Co3Pd7 (space group C2/m) / DFT (r2SCAN) / total magnetic moment: 8.6 μB/formula unit
Cr2Pt9Cu (space group P4/mmm) / DFT (r2SCAN) (remark: another spin order may be lower) / total magnetic moment: 5.64 μB/formula unit
Ga4OSe4 (space group P2/m) / DFT (r2SCAN) / total magnetic moment: 0.00 μB/formula unit
AlZr8N7 (space group P6_3/mmc) / DFT (r2SCAN) / total magnetic moment: 0.00 μB/formula unit
LiAl(CN2)2 (space group Pbcn) / DFT (r2SCAN) / total magnetic moment: 0.00 μB/formula unit
Tl6Ti5Nb7O30 (space group Cm) / DFT (r2SCAN) (remark: the magnetic order is undecided) / total magnetic moment: 0.99 μB/formula unit
UNi2P2 (space group I4/mmm) / DFT (PBEsol) (remark: other calculations of this phase find no net moment) / total magnetic moment: 1.66 μB/formula unit
Rb2Mn3Se4 (space group Ibam) / DFT (r2SCAN) / total magnetic moment: 0.00 μB/formula unit
HgBiP (space group P3m1) / optB86b-vdW / total magnetic moment: 0.00 μB/formula unit
Cu3TaTe4 (space group P-43m) / DFT (r2SCAN) / total magnetic moment: 0.00 μB/formula unit
Ba6Ga5 (space group Immm) / DFT (r2SCAN) / total magnetic moment: 1.07 μB/formula unit
Ce2PaO4Se (space group P4/mmm) / r2SCAN+U / total magnetic moment: 3.00 μB/formula unit